Task: estimate the r2SCAN meta-GGA result for TaNbNi [No. 69].
Answer: energy above hull (E_hull) 0.0 meV/atom, cohesive energy 6.56 eV per atom, density of states at the Fermi level 1.03 per eV per atom, γ_bare 7.26 mJ/(mol K²), calculated density 11.86 g/cm3 and heat of formation with spin-orbit effects included -0.215 eV per atom